Calculated properties

| crystal | space group | system | theory | peak thermoelectric power factor per relaxation time at 300 K for a thermopower magnitude of 100 μV/K or more [×10¹⁰ W/(m K² s)] |
|---|---|---|---|---|
| Zn₅TeSe₄ | I-4m2 | p-type carriers | r2SCAN with spin–orbit coupling | 4.8 |